| crystal | space group | functional | average DOS within approximately ±0.4 eV of the Fermi level [states/eV per atom] |
|---|---|---|---|
| Tl₂WMoO₈ | Immm, no. 71 | PBEsol | 0.299 |